First-principles data

When KCeF5 in Immm is calculated with DFT-r2SCAN, the ΔE_hull is 108 meV per atom, the crystal binding energy relative to isolated atoms is 5.01 eV/atom and the density is 2.87 g/cm³.

We ran DFT-r2SCAN on alpha-Zn₃P₂ in P4₂/nmc and found that its ΔE_hull is 0.0 meV per atom, its crystal binding energy relative to isolated atoms is 2.51 eV/atom and its density is 4.69 g/cm³. Experiment gives Zn3P2 (P42/nmc) a density of 4.55 g/cm³ (tetragonal, 286 K).

When Cs2KNpCl6 in R-3m is calculated with r2SCAN+U, the ΔE_hull is 22 meV per atom and the density is 3.37 g/cm³.

When In3HfF9 in Cc is calculated with DFT-r2SCAN, the ΔE_hull is 68 meV per atom, the crystal binding energy relative to isolated atoms is 4.60 eV/atom, the density is 4.67 g/cm³ and the formation energy per atom including spin-orbit coupling is -2.940 eV/atom.